1. Mg$_{2}$Ge$_{2}$P$_{3}$N [C2, no. 5]: DFT (PBEsol) transverse speed of sound in a polycrystal 3.236 km/s, elastic Debye temperature 405.8 K
2. Pd$_{3}$PtAg$_{4}$ [C222, no. 21]: PET-MAD-S 1.6 (machine-learned potential) transverse speed of sound in a polycrystal 1.913 km/s, elastic Debye temperature 253.7 K
3. Cd$_{2}$BeS$_{2}$Se [Imm2, no. 44]: DFT (PBEsol) transverse speed of sound in a polycrystal 2.274 km/s, elastic Debye temperature 272.1 K
4. Sr2Ni2In5Sn [C2]: MACE-MPA-0 (machine-learned potential) transverse speed of sound in a polycrystal 1.736 km/s, elastic Debye temperature 197.5 K
5. ZnLuNO [Pmma]: DFT (PBEsol) transverse speed of sound in a polycrystal 2.314 km/s, elastic Debye temperature 328.0 K
6. Mg$_{4}$Sc$_{4}$ZnCu [Cmmm, no. 65]: PET-MAD-S 1.6 (machine-learned potential) transverse speed of sound in a polycrystal 3.010 km/s, elastic Debye temperature 361.1 K
7. Cs$_{3}$KAg$_{2}$Sb$_{2}$ [Pm, no. 6]: DFT (r2SCAN) transverse speed of sound in a polycrystal 1.162 km/s, elastic Debye temperature 112.9 K
8. ordered Hf$_{0.5}$Zr$_{1.5}$Se$_{3}$ [R3, no. 146]: PET-MAD-S 1.6 (machine-learned potential) transverse speed of sound in a polycrystal 2.575 km/s, elastic Debye temperature 295.6 K